Computed values

NaCu₄S₄ [C2/m, No. 12] by r²SCAN -> theoretical density 4.03 g/cm3, cohesive energy 3.60 eV atom⁻¹, density of states at the Fermi level 0.876 per eV per atom
Th₂C₂Br [C2/m, No. 12] by r²SCAN+rVV10 -> theoretical density 9.16 g/cm3, decomposition energy (negative if stable) 14 meV atom⁻¹, cohesive energy 6.83 eV atom⁻¹, density of states at the Fermi level 0.17 per eV per atom